Calculated properties

r2SCAN gives orthorhombic Ba2Zn5Ga3 [Amm2] (spin-orbit: if heavy) a logarithmic average phonon frequency ω_log in r2SCAN, including any spin-orbit correction of 9.7 meV, a defect-free London length λ_L calculated with r2SCAN, including the spin-orbit correction if any of 62 nm, an intrinsic coherence length ξ_0 (r²SCAN, SOC-corrected where applicable) of 347 nm, a relative spread of the superconducting gap over the Fermi surface (r2SCAN, with any SOC correction) of 32 % and a r2SCAN λ⟨ω²⟩ with spin-orbit correction where applied of 87 meV².